DFT results

| Compound | Space group | Method | Electronic permittivity | Lowest optical vibration at Γ [cm⁻¹] | Highest vibration at Γ, with the longitudinal shift [cm⁻¹] |
|---|---|---|---|---|---|
| ReBiCs$_2$O$_6$ | R3m, rhombohedral | DFT-r2SCAN | 4.78 | 72 | 896 |